{"formula": "TbMn2Si2", "sg": "I4/mmm, tetragonal", "xc": "r2SCAN meta-GGA", "zero-point volume expansion [% of volume]": 0.63, "equilibrium volume at 300 K [Å^3/atom]": 16.85, "crystal density (300 K) [g/cc]": 6.41, "static bulk modulus [GPa]": 86, "incompressibility at 0 K [GPa]": 85, "incompressibility at 300 K [GPa]": 83}
{"formula": "NiPt3Si4", "sg": "P21/m", "xc": "r2SCAN meta-GGA", "zero-point volume expansion [% of volume]": 0.45, "equilibrium volume at 300 K [Å^3/atom]": 14.46, "crystal density (300 K) [g/cc]": 10.85, "static bulk modulus [GPa]": 188, "incompressibility at 0 K [GPa]": 184, "incompressibility at 300 K [GPa]": 180}